Task: estimate the r²SCAN result for Al2IrBa [Cmcm, no. 63].
Answer: total magnetic moment 0.00 μB/formula unit

Task: estimate the r²SCAN result for BeCs2O2 [P21/c, no. 14].
Answer: total magnetic moment 0.00 μB/formula unit

Q: What does PBEsol give for Fe3Mn [P4/mmm, no. 123] (remark: other calculations of this phase find no net moment)?
A: The total magnetic moment is 7.17 μB/formula unit.

Q: What does r2SCAN+rVV10 give for In8P6S3 [Imm2, no. 44]?
A: The total magnetic moment is 0.00 μB/formula unit.

Task: estimate the r²SCAN result for PbCaSr [Pnma, no. 62].
Answer: total magnetic moment 0.00 μB/formula unit

Q: What does r²SCAN give for Ti3La2O9 [P-3c1, no. 165]?
A: The total magnetic moment is 0.00 μB/formula unit.

Q: What does PBEsol give for CoNi3Cu3 [I4mm] (remark: doubtful; another spin order may be lower)?
A: The total magnetic moment is 3.05 μB/formula unit.

Q: What does r²SCAN give for CoSiSe [P21/c]?
A: The total magnetic moment is 0.00 μB/formula unit.

Q: What does r2SCAN+U give for VP4O12 [C2/c, no. 15]?
A: The total magnetic moment is 0.00 μB/formula unit.

Task: estimate the r2SCAN+U result for ZnV5(PO4)4 [C2/m].
Answer: total magnetic moment 0.00 μB/formula unit

Task: estimate the r2SCAN+rVV10 result for Ac2Ge2Te [R-3m, no. 166].
Answer: total magnetic moment 0.00 μB/formula unit

Task: estimate the r²SCAN result for Ga3VNb4 [I4/mcm, no. 140].
Answer: total magnetic moment 0.00 μB/formula unit

Q: What does r²SCAN give for Sr2ScV2O9 [P21/m] (remark: the magnetic order is undecided)?
A: The total magnetic moment is 1.00 μB/formula unit.

Q: What does LDA give for Ti2EuBaO6 [I-42m, no. 121] (remark: another spin order may be lower)?
A: The total magnetic moment is 6.80 μB/formula unit.

Task: estimate the r²SCAN result for CdCaCs2F6 [Fm-3m, no. 225].
Answer: total magnetic moment 0.00 μB/formula unit

Q: What does r2SCAN+rVV10 give for Nd2TeS2 [Pnma, no. 62] (remark: 4f moments left out)?
A: The total magnetic moment is 0.00 μB/formula unit.

Q: What does r2SCAN+D3(BJ) give for Sm2Hf2O7 [Fd-3m] (remark: other calculations of this phase find no net moment)?
A: The total magnetic moment is 10.00 μB/formula unit.

Task: estimate the r²SCAN result for NbTi3C3N [P4/mmm, no. 123].
Answer: total magnetic moment 0.00 μB/formula unit

Q: What does r2SCAN+rVV10 give for ScI2 (scandium(II) iodide) [P-3m1, no. 164] (remark: the magnetic order is undecided)?
A: The total magnetic moment is 0.00 μB/formula unit.

Task: estimate the r²SCAN result for Hf2CdCaO6 [P21/m, no. 11].
Answer: total magnetic moment 0.00 μB/formula unit

Task: estimate the r²SCAN result for TaPd12Sn3 [Im-3m].
Answer: total magnetic moment 0.00 μB/formula unit

Q: What does LDA give for Ga2Co2Ir2FeHf [P-4m2, no. 115] (remark: another spin order may be lower)?
A: The total magnetic moment is 3.67 μB/formula unit.

Task: estimate the r²SCAN result for PdH (palladium monohydride) [Fm-3m, no. 225].
Answer: total magnetic moment 0.00 μB/formula unit

Task: estimate the r²SCAN result for Ru2SrBaO6 [I4/mmm, no. 139].
Answer: total magnetic moment 4.02 μB/formula unit